compound; symmetry; theory; result
YNiGe2; Cmcm; r²SCAN; volume of the unit cell (Z = 4) 281.1 Å³
Hf2Zr3N4; P-3m1, trigonal; r²SCAN; unit cell volume (9 atoms) 119.1 Å³
Sn2S3Te; C2; GGA-PBE; "unit cell volume 405.7 Å³; number of formula units Z 2; volume per atom 33.81 Å³"
KGaTi2O6; Cmcm; r2SCAN+rVV10; "cell volume V 519.2 Å³; number of atoms in the cell 40; volume per atom 12.98 Å³"
Ba3Al3SiGe2; R32, rhombohedral; SevenNet-0 (machine-learned potential); unit cell volume (hexagonal axes, 27 atoms) 772.9 Å³
Zr6CoGa2; P-62m; SevenNet-0 (machine-learned potential); "unit cell volume 180.6 Å³; number of atoms in the cell 9"
Fe2O(OH)2Cl2; C2/m; r2SCAN+rVV10; "cell volume 234.9 Å³; number of atoms in the cell 18"
CdZn4O5; Cmc21, orthorhombic; HSE06+D3; "unit cell volume 495.6 Å³; number of formula units Z 4"
CdZn3S2Te2; R3m, rhombohedral; LDA; "conventional cell volume (hexagonal axes) 580.2 Å³; number of atoms in the cell 24"
LiOH; P4/nmm, tetragonal; MACE-MPA-0+D3(BJ) (machine-learned potential); conventional cell volume (6 atoms) 53.22 Å³
Hg2Zn3S2Te3; Imm2, orthorhombic; PBEsol+U; "cell volume 523.1 Å³; number of formula units Z 2; volume per atom 26.16 Å³"
Y3Ag4Zn4; Immm, orthorhombic; r²SCAN; "unit cell volume 444.2 Å³; number of atoms in the cell 22"
In2AlPSb2; I-4m2, tetragonal; PET-OMAD-S (machine-learned potential); "unit-cell volume 353.6 Å³; number of formula units Z 2"
GeSi2O6; C2, monoclinic; MACE-MPA-0 (machine-learned potential); volume of the conventional unit cell (18 atoms) 244.8 Å³
Ni2Pd2GeSi3; Pm; PET-OMat-S (machine-learned potential); "volume of the unit cell 112.3 Å³; number of atoms in the cell 8"
Pb4BiO4(PO4); P-1, triclinic; HSE06+D3; "cell volume (28 atoms) 455.3 Å³; volume per atom 16.26 Å³"
K6O2Te; P-31m, trigonal; GGA-PBEsol; "volume of the conventional unit cell 302.4 Å³; number of atoms in the cell 9; volume per atom 33.60 Å³"
La2CrIr3P4; P-4m2; r²SCAN; volume of the conventional unit cell (Z = 1) 172.4 Å³
BaNH; I4mm, tetragonal; r2SCAN+rVV10; "volume of the conventional unit cell 102.8 Å³; number of atoms in the cell 6; volume per atom 17.13 Å³"
Mn3Pt; Pm-3m; SevenNet-l3i5 (machine-learned potential); unit-cell volume (Z = 1) 49.50 Å³
Rb2NaAuF6; I4/m, tetragonal; r²SCAN; cell volume V (Z = 2) 335.6 Å³
Pt5Ru; Cmmm; SevenNet-0 (machine-learned potential); "unit cell volume 186.2 Å³; number of atoms in the cell 12"
WAs; I41md, tetragonal; GGA-PBEsol; conventional cell volume (8 atoms) 128.3 Å³
La16Ir15SbO48; P-1, triclinic; r2SCANh; "unit-cell volume 1023 Å³; number of formula units Z 1"